Calculated properties

With DFT (LDA), we obtain for Pb4H6Cl10Si4 [P-1] a cell volume V of 543.2 Å³ and a number of atoms in the cell of 24. With DFT-PBEsol, we obtain for Sb$_{2}$TlO$_{4}$F [C2/m] a cell volume V (Z = 2) of 226.1 Å³ and a volume per atom of 14.13 Å³. Calculations on Ba$_{3}$FeSn$_{2}$O$_{9}$ [P$\bar{3}$m1] with AM05 yield a cell volume V of 204.5 Å³, a number of formula units Z of 1 and a volume per atom of 13.63 Å³. Calculations on gamma-MoC [P-6m2] with DFT-r2SCAN yield a cell volume V of 20.68 Å³ and a number of atoms in the cell of 2. Calculations on Li$_{9}$Sr$_{2}$Cu$_{2}$N$_{5}$ [Cmmm] with DFT-r2SCAN yield a cell volume V (36 atoms) of 471.6 Å³. Calculations on HfZr$_{3}$O$_{8}$ [I$\bar{4}$2m] with DFT-r2SCAN yield a cell volume V of 269.2 Å³ and a number of atoms in the cell of 24. With BEEF-vdW, we obtain for LaInHgTe$_{3}$ [Cmcm] a cell volume V (Z = 4) of 876.1 Å³ and a volume per atom of 36.51 Å³. With PET-OMAD-S (machine-learned potential), we obtain for TaCo2Al [P4/mmm] a cell volume V (Z = 1) of 49.88 Å³. With DFT-PBE, we obtain for W3Ru3AlSi2 [P-62m] a cell volume V of 131.0 Å³ and a number of formula units Z of 1. Calculations on Zr$_{6}$In$_{2}$N [Fm$\bar{3}$m] with DFT-r2SCAN yield a cell volume V (Z = 4) of 730.4 Å³. With r2SCAN+D3(BJ), we obtain for TiVPtS$_{6}$ [Cm] a cell volume V of 335.3 Å³ and a number of atoms in the cell of 18. With PET-OMat-S (machine-learned potential), we obtain for ErZrTi$_{2}$P$_{2}$ [I4mm] a cell volume V (12 atoms) of 209.0 Å³. With DFT-r2SCAN, we obtain for CSi2 [P-3m1] a cell volume V (Z = 2) of 91.58 Å³. Calculations on Lu$_{2}$HfC$_{2}$ [Immm] with PET-MAD-S 1.6 (machine-learned potential) yield a cell volume V (10 atoms) of 166.3 Å³. With DFT-r2SCAN, we obtain for HfMnIrGe [F$\bar{4}$3m] a cell volume V (16 atoms) of 233.9 Å³. Calculations on NiAgAl$_{3}$ [P3m1] with SevenNet-l3i5 (machine-learned potential) yield a cell volume V of 79.00 Å³ and a number of formula units Z of 1. Calculations on Cr$_{2}$PoTe$_{2}$ [C2/c] with DFT-r2SCAN yield a cell volume V of 1063 Å³, a number of formula units Z of 8 and a volume per atom of 26.58 Å³. Calculations on SrGeBr$_{6}$ [R$\bar{3}$m] with DFT-r2SCAN yield a cell volume V (hexagonal axes, Z = 3) of 891.8 Å³. With PET-OMat-S (machine-learned potential), we obtain for K2FeF5 [P4/mmm] a cell volume V (8 atoms) of 147.2 Å³. Calculations on ceria (CeO$_{2}$) with PBE+D3 yield a cell volume V (Z = 4) of 161.4 Å³. Calculations on GdCuS$_{2}$ [P2$_{1}$/c] with DFT-r2SCAN yield a cell volume V of 303.0 Å³ and a number of atoms in the cell of 16. Calculations on Au (gold) [R$\bar{3}$m] with DFT-r2SCAN yield a cell volume V (hexagonal axes) of 158.0 Å³ and a number of atoms in the cell of 9. With rev-vdW-DF2, we obtain for Ge$_{6}$Se$_{5}$S [Imm2] a cell volume V of 565.5 Å³ and a number of formula units Z of 2. With r2SCAN+rVV10, we obtain for Fr$_{6}$ICl$_{5}$ [C2/m] a cell volume V of 1116 Å³ and a number of atoms in the cell of 24.